Calculated properties

crystal  symmetry  method  states at the Fermi level [per eV per atom]
Rh5SnP  P4/mmm, #123  r2SCAN  0.72